Computed values

When the (211) surface plane of Al16Co7Ti6 [#225] is calculated with r2SCAN, the surface energy γ is 2.14 J/m2.
We ran PBEsol on the (11-20) surface plane of AgAu2Ga2Sc [#164] (6.7 Å film) and found that its surface energy γ is 1.20 J/m2.
When the (100) surface of Ga4SbP3 [P-43m] is calculated with r2SCAN, the surface energy γ is 0.91 J/m2.
We ran r2SCAN on the (211) surface plane of Cu2GeNi2Zn3 [#224] (no spin) and found that its surface energy γ is 1.40 J/m2.